{"compound": "YScIn2N4", "space_group": "P4mm", "method": "r²SCAN", "harmonic mean of the directional hole effective masses [m₀]": 0.745}
{"compound": "ZnTe", "space_group": "F-43m", "system": "at 2 GPa", "method": "GGA-PBEsol", "harmonic mean of the directional hole effective masses [m₀]": 0.191, "modulus of rigidity (Hill average) [GPa]": 24.66, "Hill Young's modulus EH [GPa]": 65.05, "elastic tensor component C11 [GPa]": 80.72, "elastic tensor component C12 [GPa]": 49.52, "measured": "ZnTe (F-43m) at ambient pressure: shear modulus 23.5 GPa, Young's modulus 61.1 GPa; ZnTe (cubic, F-43m) at ambient pressure: C11 71.34 GPa (single crystal, 298 K, constant E), C12 40.7 GPa; ZnTe (zinc blende, F-43m) at ambient pressure: hole mass 0.6 m_e (single value)"}
{"compound": "SnSiO4", "space_group": "I41/amd", "method": "GGA-PBEsol", "harmonic mean of the directional hole effective masses [m₀]": 2.423, "modulus of rigidity (Hill average) [GPa]": 90.26, "Hill Young's modulus EH [GPa]": 236.3, "elastic tensor component C11 [GPa]": 367.9, "elastic tensor component C12 [GPa]": 66.67}
{"compound": "HfSiC2", "space_group": "R3m", "system": "-2.4% biaxial strain in the (0001) plane", "method": "GGA-PBEsol", "remark": "doubtful", "harmonic mean of the directional hole effective masses [m₀]": 1.130}
{"compound": "NaCdBO3", "space_group": "No. 15", "method": "r²SCAN", "harmonic mean of the directional hole effective masses [m₀]": 1.604}
{"compound": "Zn2STe", "space_group": "No. 156", "method": "GGA-PBEsol", "remark": "doubtful: the gap is so narrow that the bands may be inverted", "harmonic mean of the directional hole effective masses [m₀]": 0.212}
{"compound": "cubic SrF2", "space_group": "Fm-3m", "system": "at 20 GPa", "method": "GGA-PBE", "remark": "doubtful", "harmonic mean of the directional hole effective masses [m₀]": 2.941}
{"compound": "GaAlAs2", "space_group": "No. 122", "system": "lattice parameters set to GaAlP2 values", "method": "DFT-LDA", "harmonic mean of the directional hole effective masses [m₀]": 0.201}
{"compound": "T2-MgAl2C2", "method": "SCAN", "harmonic mean of the directional hole effective masses [m₀]": 0.597}
{"compound": "InBPSb", "space_group": "No. 156", "method": "DFT-LDA", "remark": "doubtful: the gap is so narrow that the bands may be inverted", "harmonic mean of the directional hole effective masses [m₀]": 0.193}
{"compound": "vanadium oxyphosphate", "space_group": "No. 15", "method": "GGA-PBEsol", "remark": "doubtful", "harmonic mean of the directional hole effective masses [m₀]": 2.637}
{"compound": "B2O3", "space_group": "R-3c", "system": "+3% biaxial strain in the (0001) plane", "method": "r²SCAN", "remark": "doubtful", "harmonic mean of the directional hole effective masses [m₀]": 2.018}